Computed values

Fe4Co6Pd5Pt [P-1, #2] by DFT (PBEsol) (remark: another spin order may be lower) → net moment 23.56 μB/formula unit
Cs2V5O13 [I4mm, #107] by r2SCAN meta-GGA → net magnetic moment 0.00 μB per formula unit